{"formula": "Ni2K5O6", "sg": "#5", "xc": "r2SCAN", "unit cell volume (Z = 2) [Å³]": 494.0}
{"formula": "Y4LiZn", "sg": "P4/mmm", "xc": "HSE06", "unit cell volume [Å³]": 165.9, "number of formula units Z": 1, "volume per atom [Å³]": 27.66}
{"formula": "ZrPu2Rb2Se6", "sg": "#12", "xc": "r2SCAN+rVV10", "unit cell volume (Z = 2) [Å³]": 712.8}
{"formula": "LiNiAl2", "sg": "Fm-3m", "xc": "PBE", "unit cell volume [Å³]": 204.0, "number of atoms in the cell": 16}
{"formula": "PtNiCo4", "sg": "#191", "xc": "r2SCAN", "unit cell volume [Å³]": 70.62, "number of formula units Z": 1}
{"formula": "CaB2SnO6", "sg": "#148", "xc": "MACE-MPA-0 (machine-learned potential)", "unit cell volume (hexagonal axes) [Å³]": 342.0, "number of formula units Z": 3, "volume per atom [Å³]": 11.40}
{"formula": "Li6AsO5I", "sg": "#216", "xc": "r2SCAN", "unit cell volume [Å³]": 625.3, "number of atoms in the cell": 52}
{"formula": "Ag3RhLa4", "sg": "#25", "xc": "PBEsol", "unit cell volume [Å³]": 210.1, "number of formula units Z": 1}
{"formula": "AlCuNiIr", "sg": "#216", "xc": "PBEsol", "unit cell volume [Å³]": 196.3, "number of formula units Z": 4}
{"formula": "ZrAl2BaO6", "sg": "#155", "xc": "PBE", "unit cell volume (hexagonal axes, Z = 3) [Å³]": 338.2}
{"formula": "OsIrLi2O6", "sg": "#148", "xc": "PBE", "unit cell volume (hexagonal axes) [Å³]": 301.7, "number of formula units Z": 3, "volume per atom [Å³]": 10.06}
{"formula": "FeAl", "sg": "Pm-3m", "xc": "EAM (force field)", "unit cell volume [Å³]": 26.91, "number of formula units Z": 1}
{"formula": "Pd2NiAu", "sg": "P4/mmm", "xc": "EAM (force field)", "unit cell volume [Å³]": 58.20, "number of formula units Z": 1, "volume per atom [Å³]": 14.55}
{"formula": "SnPt2Y", "sg": "#11", "xc": "r2SCAN", "unit cell volume (Z = 2) [Å³]": 162.0}
{"formula": "Pb2S", "sg": "P4/nmm", "xc": "r2SCAN+rVV10", "unit cell volume (78 atoms) [Å³]": 2166}
{"formula": "NbLi2SbO6", "sg": "#146", "xc": "LDA", "unit cell volume (hexagonal axes) [Å³]": 323.8, "number of atoms in the cell": 30}
{"formula": "beta-MoGe2", "xc": "TM", "unit cell volume [Å³]": 89.09, "number of atoms in the cell": 6}
{"formula": "Pb3SeTe2", "sg": "#164", "xc": "PET-OMAD-S (machine-learned potential)", "unit cell volume (Z = 1) [Å³]": 190.3}
{"formula": "In5P4As", "sg": "#160", "xc": "PBE", "unit cell volume (hexagonal axes) [Å³]": 811.6, "number of formula units Z": 3}
{"formula": "CoIrSi4", "sg": "#166", "xc": "r2SCAN", "unit cell volume (hexagonal axes) [Å³]": 499.0, "number of atoms in the cell": 36}
{"formula": "InAg2F6", "sg": "#136", "xc": "r2SCAN", "unit cell volume [Å³]": 272.5, "number of formula units Z": 2}
{"formula": "Co6NbTi5", "sg": "#71", "xc": "MACE-MPA-0 (machine-learned potential)", "unit cell volume [Å³]": 320.4, "number of atoms in the cell": 24, "volume per atom [Å³]": 13.35}
{"formula": "Sn4SiGe3", "sg": "#160", "xc": "r2SCAN", "unit cell volume (hexagonal axes) [Å³]": 683.2, "number of atoms in the cell": 24}
{"formula": "HfTiPd4Al2", "sg": "P-6m2", "xc": "r2SCAN+SOC", "unit cell volume [Å³]": 130.4, "number of formula units Z": 1}
{"formula": "CoP2", "sg": "#205", "xc": "r2SCAN", "unit cell volume [Å³]": 158.3, "number of atoms in the cell": 12, "volume per atom [Å³]": 13.19}
{"formula": "La2BaSe3", "sg": "#164", "xc": "PBEsol", "unit cell volume [Å³]": 176.4, "number of atoms in the cell": 6}
{"formula": "ZrBaO3", "sg": "#74", "xc": "MACE-MPA-0 (machine-learned potential)", "unit cell volume (20 atoms) [Å³]": 308.2, "volume per atom [Å³]": 15.41}
{"formula": "CuNa2RbO2", "sg": "#139", "xc": "r2SCAN", "unit cell volume (12 atoms) [Å³]": 202.2}
{"formula": "VDyO4", "sg": "#141", "xc": "PBEsol", "unit cell volume [Å³]": 315.8, "number of atoms in the cell": 24}
{"formula": "NiIn2", "sg": "#140", "xc": "PBE", "unit cell volume (Z = 4) [Å³]": 229.7}
{"formula": "SiPSe3", "sg": "P21/c", "xc": "vdW-DF2", "remark": "doubtful: it relaxed to a cell whose proportions differ from the given one's by over 8%", "unit cell volume [Å³]": 560.1, "number of atoms in the cell": 20}
{"formula": "Ta7BaO9", "sg": "#123", "xc": "r2SCAN", "unit cell volume (Z = 1) [Å³]": 217.9, "volume per atom [Å³]": 12.82}